DFT results

CuLu2O14S2Te2 [P-1] was studied in DFT (r2SCAN), where its Lu a-axis RMS displacement at 298 K equals 0.083 angstrom, its b-axis RMS displacement of Lu at 298 K equals 0.088 angstrom, its r.m.s. amplitude of thermal vibration of Lu along the c-axis at T = 298 K equals 0.097 angstrom, its Cu a-axis RMS displacement at 298 K equals 0.075 angstrom, its b-axis RMS displacement of Cu at 298 K equals 0.120 angstrom and its r.m.s. amplitude of thermal vibration of Cu along the c-axis at T = 298 K equals 0.114 angstrom. Within r²SCAN+SOC, holes in As6O11Sr2 [P1] is found to have a (S²σ/τ)_max at T = 300 K of 4.9 ×10¹⁰ W/(m K² s), a (S²σ/τ)_max at T = 600 K of 6.9 ×10¹⁰ W/(m K² s) and a (S²σ/τ)_max at T = 900 K of 7.3 ×10¹⁰ W/(m K² s). The Ta 4f core level of LiTaO3 (lithium tantalate) [Pnma] (reference: tantalum, in space group 229) was studied in DFT (r2SCAN), where its binding energy E_B (E_VBM = 0) equals 23.96 eV, its core-level ΔE_b equals 2.36 eV, its initial-state core-level shift equals 0.51 eV and its core-hole screening contribution to the binding energy shift equals 1.85 eV. Co4CuMo [I422] was studied in PET-OMat-S (machine-learned potential) (remark: without LO-TO splitting), where its ω_max(Γ) equals 339 cm-1. Within DFT (r2SCAN), Ir2La6NiPt [R3] is found to have a nearest-neighbour La–Ni distance of 2.84 angstrom, a nearest-neighbour La–Ir distance of 2.90 angstrom and a nearest-neighbour La–Pt distance of 2.95 angstrom. Within DFT (PBEsol), SrCo6As2 [P4/mmm] is found to have a crystal density of 7.653 g/cm^3, a mean nearest-neighbour (NN) spacing of 2.425 angstrom, a unit cell dimension a of 3.720 angstrom, a cell length c of 9.265 angstrom and an average nearest-neighbor distance at the 8-coordinate Sr site of 3.150 angstrom. Electrons in AgHgPS4 [Pc] was studied in r²SCAN+SOC, where its (S²σ/τ)_max at T = 300 K equals 5.0 ×10¹⁰ W/(m K² s), its (S²σ/τ)_max at T = 600 K equals 9.3 ×10¹⁰ W/(m K² s) and its (S²σ/τ)_max at T = 900 K equals 13 ×10¹⁰ W/(m K² s). Within r²SCAN+rVV10, TiAl(110) grown on SrBiO3(010) is found to have a shortest nearest-neighbor distance across the interface of 1.80 angstrom and an interface dipole potential step ΔV of -0.153 eV.